{"compound": "ordered Sn₀.₁₂₅Si₀.₈₇₅", "space_group": "P4̄m2", "system": "+2.4% equibiaxial strain in (001), other strain components zero", "method": "PET-MAD-S 1.6 (machine-learned potential)", "energy relative to the unstrained cell [meV/atom]": 13.55, "mean in-plane stress, positive in tension [GPa]": 3.960}
{"compound": "TiCo₄Pt", "space_group": "F4̄3m", "system": "-1.5% equibiaxial strain in (111), other strain components zero", "method": "EAM (force field)", "energy relative to the unstrained cell [meV/atom]": 8.651, "mean in-plane stress, positive in tension [GPa]": -7.613}
{"compound": "Ti6HfAl", "space_group": "P-6m2", "system": "+1% biaxial strain in the (0001) plane, other dimensions held", "method": "PET-OMat-S (machine-learned potential)", "energy relative to the unstrained cell [meV/atom]": 2.406, "mean in-plane stress, positive in tension [GPa]": 2.196}
{"compound": "Na₄MgSi₂Se₆", "space_group": "C2", "system": "under uniaxial strain of -1% in the [100] direction", "method": "PBEsol", "energy relative to the unstrained cell [meV/atom]": 0.488, "uniaxial stress, positive in tension [GPa]": -0.554}
{"compound": "zinc-blende MgSe", "space_group": "F4̄3m", "system": "biaxially strained by +1.5% in the (111) plane", "method": "PBEsol", "energy relative to the unstrained cell [meV/atom]": 2.934, "mean in-plane stress, positive in tension [GPa]": 1.211}
{"compound": "Ga₃AlAs₃Sb", "space_group": "R3m", "system": "applied [0001]–[11̄00] shear of +3.6%", "method": "GFN1-xTB (tight binding)", "energy relative to the unstrained cell [meV/atom]": 0.384, "shear stress [GPa]": 0.544}
{"compound": "MgZn₂O₃", "space_group": "I4̄m2", "system": "-2.25% equibiaxial strain in (110), other strain components zero", "method": "PBEsol+D3", "energy relative to the unstrained cell [meV/atom]": 11.25, "mean in-plane stress, positive in tension [GPa]": -6.899}
{"compound": "Mg₂CdZnO₄", "space_group": "Pm", "system": "under uniaxial strain of -0.8% in the [100] direction", "method": "PBEsol", "energy relative to the unstrained cell [meV/atom]": 0.311, "uniaxial stress, positive in tension [GPa]": -0.761}
{"compound": "AuCl₃", "space_group": "P2₁/c", "system": "+3% equibiaxial strain in (001), other strain components zero", "method": "rev-vdW-DF2", "energy relative to the unstrained cell [meV/atom]": 2.060, "mean in-plane stress, positive in tension [GPa]": 0.637}
{"compound": "Co2FeAl", "space_group": "Fm-3m", "system": "+0.8% biaxial strain in the (110) plane", "method": "EAM (force field)", "energy relative to the unstrained cell [meV/atom]": 1.425, "mean in-plane stress, positive in tension [GPa]": 2.298}
{"compound": "Mg5SSe4", "space_group": "Immm", "system": "+3.6% uniaxial strain along [010]", "method": "PBEsol", "energy relative to the unstrained cell [meV/atom]": 7.932, "uniaxial stress, positive in tension [GPa]": 3.428}
{"compound": "1T-HfSe2", "space_group": "P-3m1", "system": "-1% uniaxial strain along [0001]", "method": "PET-OMat-S+D3(BJ) (machine-learned potential)", "energy relative to the unstrained cell [meV/atom]": 0.406, "uniaxial stress, positive in tension [GPa]": -0.553}
{"compound": "Ba₅In", "space_group": "P4/mmm", "system": "+2.4% equibiaxial strain in (100), other strain components zero", "method": "MACE-MPA-0 (machine-learned potential)", "energy relative to the unstrained cell [meV/atom]": 5.495, "mean in-plane stress, positive in tension [GPa]": 0.629}
{"compound": "pyrochlore Y₂V₂O₇", "system": "biaxially strained by +1.5% in the (111) plane", "method": "SevenNet-0 (machine-learned potential)", "energy relative to the unstrained cell [meV/atom]": 3.341, "mean in-plane stress, positive in tension [GPa]": 2.927}
{"compound": "TiV2W", "space_group": "Immm", "system": "-1% biaxial strain in the (100) plane", "method": "MACE-MPA-0 (machine-learned potential)", "energy relative to the unstrained cell [meV/atom]": 2.439, "mean in-plane stress, positive in tension [GPa]": -2.639}
{"compound": "TiAlO₃", "space_group": "Pnma", "system": "biaxially strained by +1.5% in the (001) plane", "method": "PET-OMat-S (machine-learned potential)", "energy relative to the unstrained cell [meV/atom]": 4.921, "mean in-plane stress, positive in tension [GPa]": 5.467}
{"compound": "Ga₆PAs₅", "space_group": "Cm", "system": "-3% equibiaxial strain in (010), other strain components zero", "method": "r2SCAN", "energy relative to the unstrained cell [meV/atom]": 25.90, "mean in-plane stress, positive in tension [GPa]": -6.460}
{"compound": "InAl2B2N5", "space_group": "Imm2", "system": "-3% uniaxial strain along [001]", "method": "MACE-MPA-0+D3(BJ) (machine-learned potential)", "energy relative to the unstrained cell [meV/atom]": 7.042, "uniaxial stress, positive in tension [GPa]": -7.763}
{"compound": "Nb₄VRh₅", "space_group": "P4/mmm", "system": "biaxially strained by -1.5% in the (001) plane", "method": "PBEsol", "remark": "doubtful", "energy relative to the unstrained cell [meV/atom]": 8.380}
{"compound": "NaScAg2Cl6", "space_group": "R3", "system": "-0.75% biaxial strain in the (0001) plane", "method": "PET-OMAD-S (machine-learned potential)", "energy relative to the unstrained cell [meV/atom]": 0.313, "mean in-plane stress, positive in tension [GPa]": -0.297}
{"compound": "NaLuO₂", "space_group": "P6₃/mmc", "system": "under uniaxial strain of -2% in the [11̄00] direction", "method": "PET-OMAD-S (machine-learned potential)", "energy relative to the unstrained cell [meV/atom]": 4.423, "uniaxial stress, positive in tension [GPa]": -5.322}
{"compound": "Cu₇Ag₂", "space_group": "P3̄1m", "system": "applied [0001]–[11̄00] shear of +1.5%", "method": "EAM (force field)", "energy relative to the unstrained cell [meV/atom]": 0.374, "shear stress [GPa]": 0.605}
{"compound": "post-perovskite MgGeO₃", "space_group": "Cmcm", "system": "biaxially strained by -2% in the (010) plane", "method": "PET-MAD-S 1.6+D3(BJ) (machine-learned potential)", "energy relative to the unstrained cell [meV/atom]": 11.89, "mean in-plane stress, positive in tension [GPa]": -10.90}
{"compound": "Pt₇Ni₂", "space_group": "P3̄1m", "system": "biaxially strained by +2.4% in the (112̄0) plane", "method": "SevenNet-0 (machine-learned potential)", "energy relative to the unstrained cell [meV/atom]": 13.46, "mean in-plane stress, positive in tension [GPa]": 5.924}
{"compound": "CdHg3O4", "space_group": "Pm", "system": "+1% biaxial strain in the (010) plane", "method": "rVV10", "energy relative to the unstrained cell [meV/atom]": 1.210, "mean in-plane stress, positive in tension [GPa]": 1.157}
{"compound": "Cu₂Ga₂SeTe₃", "space_group": "C2", "system": "-3.6% equibiaxial strain in (001), other strain components zero", "method": "PET-OMat-S (machine-learned potential)", "energy relative to the unstrained cell [meV/atom]": 27.31, "mean in-plane stress, positive in tension [GPa]": -4.904}
{"compound": "B3 MgTe", "system": "+2.4% [001] uniaxial strain, lateral dimensions fixed", "method": "PBEsol", "energy relative to the unstrained cell [meV/atom]": 2.705, "uniaxial stress, positive in tension [GPa]": 1.079}
{"compound": "BaLuAgS₃", "space_group": "Cmcm", "system": "biaxially strained by +0.5% in the (001) plane", "method": "MACE-MPA-0+D3(BJ) (machine-learned potential)", "energy relative to the unstrained cell [meV/atom]": 0.451, "mean in-plane stress, positive in tension [GPa]": 0.621}
{"compound": "zinc-blende Si₀.₅Ge₀.₅", "space_group": "F4̄3m", "system": "+2% [001] uniaxial strain, lateral dimensions fixed", "method": "Tersoff (force field)", "energy relative to the unstrained cell [meV/atom]": 3.711, "uniaxial stress, positive in tension [GPa]": 2.766}
{"compound": "Au5Ag", "space_group": "Cmmm", "system": "-0.5% uniaxial strain along [010]", "method": "EAM (force field)", "energy relative to the unstrained cell [meV/atom]": 0.061, "uniaxial stress, positive in tension [GPa]": -0.235}
{"compound": "Ag₃HfF₇", "space_group": "Cm", "system": "under uniaxial strain of -1.2% in the [100] direction", "method": "PBEsol", "energy relative to the unstrained cell [meV/atom]": 0.248, "uniaxial stress, positive in tension [GPa]": -0.507}
{"compound": "Ba₃Sn₅", "space_group": "Cmcm", "system": "+3% equibiaxial strain in (001), other strain components zero", "method": "SG4", "energy relative to the unstrained cell [meV/atom]": 13.54, "mean in-plane stress, positive in tension [GPa]": 2.091}